## Co3Ge [Fm-3m]
r2SCAN results
intensity reflection coefficient at 450 nm: 40 %
intensity reflection coefficient at 550 nm: 66 %
intensity reflection coefficient at 633 nm: 58 %
intensity reflection coefficient at 650 nm: 56 %

## Ca3Pt8Sb [R3m]
r2SCAN results
intensity reflection coefficient at 450 nm: 53 %
intensity reflection coefficient at 550 nm: 55 %
intensity reflection coefficient at 633 nm: 55 %
intensity reflection coefficient at 650 nm: 55 %